When CdZn2O3 [Cc, no. 9] is calculated with r²SCAN, the shear modulus is 30 GPa and the tensile modulus is 84 GPa.
We ran r²SCAN on LaPdAgZn [R3m, no. 160] and found that its shear modulus is 26.3 GPa, its tensile modulus is 70.8 GPa, its lateral contraction ratio ν is 0.35, its crystallographic density D_x is 8.04 g cm⁻³, its bulk modulus is 75.7 GPa and its universal anisotropy is 0.13.
When Fe4CoPt3 [I4/mmm, no. 139] is calculated with r²SCAN, the shear modulus is 64.5 GPa, the tensile modulus is 175 GPa, the lateral contraction ratio ν is 0.36, the crystallographic density D_x is 13.5 g cm⁻³, the bulk modulus is 203 GPa and the universal anisotropy is 0.45.
When GdInO3 [P63/mmc] is calculated with r²SCAN, the shear modulus is 61 GPa and the tensile modulus is 162 GPa.